Simulation summary

La2SnCl2 (space group P-3m1) / r2SCAN+rVV10 / electron mass m* in the basal (ab) plane: 0.40 m_0 / electron effective mass along [001]: 0.67 m_0
HgCd2S3 (space group Cc) / r2SCAN+rVV10 / electron effective mass me* at 16° from the (001) normal: 0.12 m_0 / electron mass 16° off the a-axis: 0.12 m_0 / electron effective mass along b: 0.12 m_0
ordered TiI1.5Br1.5 (space group Pm) / r2SCAN+U+rVV10 / electron effective mass along b: 3.1 m_0 / electron effective mass me* along the a direction: 19 m_0 / effective electron mass along c*: 39 m_0
CaLuO(BO3) (space group Pnma) / r2SCAN meta-GGA / electron effective mass along b: 0.39 m_0 / electron effective mass along [001]: 0.64 m_0 / electron effective mass me* along the a direction: 0.70 m_0
C9H6N2O (space group P-1) / r2SCAN+rVV10 / electron mass 8° off the a-axis: 12 m_0 / conduction-band effective mass 8° off the ac-plane normal: 35 m_0
C12H24Br2FeN24O6 (space group P-1) / r2SCAN+rVV10 / conduction-band effective mass at 2° from [111]: 6.9 m_0 / conduction-band effective mass at 10° from [11−1]: 19 m_0
Cs2HfO3 (space group Cmcm) / r2SCAN meta-GGA / electron effective mass me* along the a direction: 0.62 m_0 / electron effective mass along [001]: 0.63 m_0 / electron effective mass along b: 3.7 m_0
NaLi2TaO4 (space group I-42m) / r2SCAN meta-GGA / electron mass m* in the basal (ab) plane: 0.64 m_0 / electron effective mass along [001]: 1.7 m_0
C10H12O2S4W (space group P-1) / r2SCAN+rVV10 / conduction-band effective mass at 10° from [1−1−1]: 3.6 m_0 / conduction-band effective mass at 30° from [111]: 8.0 m_0
Pb5TeO8 (space group P21/c) / r2SCAN meta-GGA / electron effective mass along b: 0.58 m_0 / conduction-band effective mass 15° off the bc-plane normal: 0.66 m_0 / me* (15° from [001]): 1.4 m_0
Rb3Pm2ScTe6 (space group C2/m) / r2SCAN+rVV10 / electron effective mass me* at 2° from the (001) normal: 0.88 m_0 / electron mass transverse to that direction: 0.50 m_0
CrVO3 (space group C2) / r2SCAN+U / electron effective mass along b: 15 m_0 / conduction-band effective mass at 7° from [10−1]: 17 m_0 / electron effective mass along [101]: 24 m_0